Computed values

compound; symmetry; system; method; remark; magnetic-ion contribution to the states at the poorer edge of the DMFT gap (0 if there is no gap or a wide band sets it) [%]; electronic heat capacity coefficient by DMFT [mJ/(mol K²)]; measured
V7Co5H10; P4/mmm; double counting: fixed, bands: r2scan, kelvin: 600; r²SCAN+DMFT at 600 K with a fixed double counting; -; 0.00; 167; -
orthorhombic NiPt; No. 51; double counting: fixed, bands: r2scan, kelvin: 600; r²SCAN+DMFT at 600 K with a fixed double counting; -; 0.00; 14.8; Pt0.5Ni0.5 (alloy, disordered fcc, Fm-3m): Sommerfeld coefficient = 12.81 mJ/(mol K²) (polycrystal, disordered, low-temperature specific heat)
monoclinic Hf4NbScSi4; No. 6; double counting: fixed, bands: r2scan, kelvin: 600; r²SCAN+DMFT at 600 K with a fixed double counting; -; 0.00; 15.5; -
cubic NbTi2Zn; No. 216; double counting: fixed, bands: pbesol, kelvin: 600; PBEsol+DMFT at 600 K with a fixed double counting; -; 0.00; 21.48; -
orthorhombic CrFeP2; No. 31; double counting: fixed, bands: pbesol, kelvin: 600; PBEsol+DMFT at 600 K with a fixed double counting; -; 0.00; 28.8; -
orthorhombic C2GaV5; No. 38; double counting: fixed, bands: r2scan, kelvin: 600; r²SCAN+DMFT at 600 K with a fixed double counting; -; 0.00; 19.92; -
tetragonal Al5CuFe4; No. 83; double counting: fixed, bands: r2scan, kelvin: 600; r²SCAN+DMFT at 600 K with a fixed double counting; -; 0.00; 76; -
V5MnNi2; P-4m2; double counting: fixed, bands: pbesol, kelvin: 600; PBEsol+DMFT at 600 K with a fixed double counting; -; 0.00; 59.2; -
Zr2Co3RhIn2; Pn-3m; double counting: fixed, bands: r2scan, kelvin: 600; r²SCAN+DMFT at 600 K with a fixed double counting; -; 0.00; 52.0; -
NdCoZn4; P-6m2; -; r²SCAN+DMFT at 600 K with a fixed double counting; 4f levels left out; 0.00; 12.36; -
orthorhombic AlCo2Y2; No. 71; -; PBEsol+DMFT at 600 K with a fixed double counting; -; 0.00; 19.20; -
monoclinic Co4Sc5Zr; No. 8; double counting: fixed, bands: r2scan, kelvin: 600; r²SCAN+DMFT at 600 K with a fixed double counting; -; 0.00; 27.5; -
hexagonal BFe3Sc3Si2; No. 189; double counting: fixed, bands: pbesol, kelvin: 600; PBEsol+DMFT at 600 K with a fixed double counting; -; 0.00; 59.4; -
Ni15S32; R-3; double counting: fixed, kelvin: 600; PBEsol+DMFT at 600 K with a fixed double counting; -; 0.00; 146; -
orthorhombic FeMn3Ta2; No. 63; -; PBEsol+DMFT at 600 K with a fixed double counting; -; 0.00; 49.2; -
tetragonal GaTcV; No. 107; -; PBEsol+DMFT at 600 K with a fixed double counting; -; 0.00; 11.07; -
cubic La12Ni6Ru; No. 204; double counting: fixed, bands: pbesol, kelvin: 600; PBEsol+DMFT at 600 K with a fixed double counting; -; 0.00; 34; -
monoclinic C3Ti2Zr2; No. 12; -; r²SCAN+DMFT at 600 K with a fixed double counting; -; 0.00; 6.65; -
cubic Cu13Ni3; No. 229; double counting: fixed, bands: pbesol, kelvin: 600; PBEsol+DMFT at 600 K with a fixed double counting; -; 0.00; 19.0; -
Nb2V2CoNi; Amm2; -; r²SCAN+DMFT at 600 K with a fixed double counting; -; 0.00; 16.50; -
cubic FeTiZn2; No. 216; double counting: fixed, bands: r2scan, kelvin: 600; r²SCAN+DMFT at 600 K with a fixed double counting; -; 0.00; 18.8; -
cubic Al4CoNi3; No. 229; double counting: fixed, bands: r2scan, kelvin: 600; r²SCAN+DMFT at 600 K with a fixed double counting; -; 0.00; 14.4; -
Ti6V9Al; Pm-3m; double counting: fixed, bands: pbesol, kelvin: 600; PBEsol+DMFT at 600 K with a fixed double counting; -; 0.00; 136; -
orthorhombic AlFe24Si17Ti6; No. 71; -; PBEsol+DMFT at 600 K with a fixed double counting; -; 0.00; 10; -
delta′-Ti2N; I41/amd; -; r²SCAN+DMFT at 600 K with a fixed double counting; -; 0.00; 3.42; -
orthorhombic BN2Ti4; No. 63; -; PBEsol+DMFT at 600 K with a fixed double counting; -; 0.00; 7; -
cubic CTi2; -; -; r²SCAN+DMFT at 600 K with a fixed double counting; -; 0.00; 3.03; -
orthorhombic Ca2GePt2; No. 43; -; r²SCAN+DMFT at 600 K with a fixed double counting; -; 0.00; 3.45; -
tetragonal Ge2LuScV2; No. 107; double counting: fixed, bands: pbesol, kelvin: 600; PBEsol+DMFT at 600 K with a fixed double counting; -; 0.00; 31.2; -
tetragonal Fe2N2Ti3; No. 139; double counting: fixed, bands: r2scan, kelvin: 600; r²SCAN+DMFT at 600 K with a fixed double counting; -; 0.00; 8.4; -
orthorhombic Be2Co3V; No. 51; double counting: fixed, bands: r2scan, kelvin: 600; r²SCAN+DMFT at 600 K with a fixed double counting; -; 0.00; 3.6; -
SnV2O6; P-31m; -; PBEsol+DMFT at 600 K; -; 0.00; 55.8; -